Calculated properties

When LiAgPd2F8 (Cmmm, No. 65) is calculated with DFT (r2SCAN), the average atomic basin volume of lithium from Bader analysis is 3.4 Å3, the average atomic basin volume of silver from Bader analysis is 16.9 Å3, the average atomic basin volume of palladium from Bader analysis is 13.1 Å3 and the average atomic basin volume of fluorine from Bader analysis is 13.9 Å3.